{"compound": "RhRuLa₂B₂N₂", "space_group": "#115", "method": "r2SCAN", "g(EF) [per eV per atom]": 0.29}